Calculated properties

## Hf₆Co₈Be₁₅ (#225)
r2SCAN results
unit cell volume: 1303 Å³
number of atoms in the cell: 116

## wurtzite AlAs (#186)
HSE06+D3 results
unit cell volume (4 atoms): 88.56 Å³
volume per atom: 22.14 Å³

## NaTlO (#8)
r2SCAN+rVV10 results
volume of the conventional unit cell (Z = 8): 453.1 Å³

## ringwoodite (Mg₂SiO₄)
optB88-vdW results
unit cell volume: 540.7 Å³
number of formula units Z: 8

## vacancy-ordered double perovskite Rb₂SnCl₆
r2SCAN results
volume of the unit cell (Z = 4): 1048 Å³

## GaSe₂ (#2)
HSE06+D3(BJ) results
cell volume (Z = 2): 145.2 Å³

## ordered In₀.₅Al₀.₅F₃ (#12)
r2SCAN+rVV10 results
cell volume V (16 atoms): 189.1 Å³
volume per atom: 11.82 Å³

## NbMoSe4 (C2/m)
r2SCAN+D3(BJ) results
unit-cell volume (24 atoms): 508.8 Å³
volume per atom: 21.20 Å³

## defect chalcopyrite CdIn2Se4 (I-4)
LDA results
unit cell volume: 375.4 Å³
number of atoms in the cell: 14

## ScC6As (P63mc)
r2SCAN results
unit-cell volume: 300.5 Å³
number of atoms in the cell: 16
volume per atom: 18.78 Å³

## B2 CuZn
PBEsol results
cell volume (2 atoms): 24.48 Å³

## ZnSi₂O₅ (#14)
r2SCAN+rVV10 results
cell volume V (Z = 4): 390.7 Å³

## Tc7N (R-3)
r2SCAN results
volume of the unit cell (hexagonal axes, 24 atoms): 316.3 Å³
volume per atom: 13.18 Å³

## BaIn₃Bi (#42)
r2SCAN results
unit cell volume: 662.7 Å³
number of atoms in the cell: 20
volume per atom: 33.14 Å³

## MgCl₂ (#186)
r2SCAN+D3(BJ) results
unit cell volume: 130.8 Å³
number of formula units Z: 2

## Ho3Pt4 (R-3)
r2SCAN results
unit cell volume (hexagonal axes, 42 atoms): 840.0 Å³
volume per atom: 20.00 Å³

## CrTaAs₂ (#164)
optPBE-vdW results
conventional cell volume: 70.27 Å³
number of atoms in the cell: 4

## MgO
vdW-DF2 results
conventional cell volume: 80.46 Å³
number of atoms in the cell: 8

## Ga₂STe₂ (#12)
rev-vdW-DF2 results
unit cell volume: 608.5 Å³
number of formula units Z: 4

## MnNpF₇ (#74)
r2SCAN+U results
unit cell volume (36 atoms): 680.4 Å³
volume per atom: 18.90 Å³

## Ba₂IrCuO₆ (#87)
PBEsol results
cell volume V: 261.7 Å³
number of atoms in the cell: 20

## Sr3NiPd8 (R3m)
PBEsol results
cell volume V (hexagonal axes): 665.3 Å³
number of atoms in the cell: 36

## Mg₂Cu₂Al (#71)
r2SCAN results
unit-cell volume: 161.9 Å³
number of atoms in the cell: 10
volume per atom: 16.19 Å³

## NaSrTbCl₆ (#143)
r2SCAN results
conventional cell volume (Z = 1): 211.1 Å³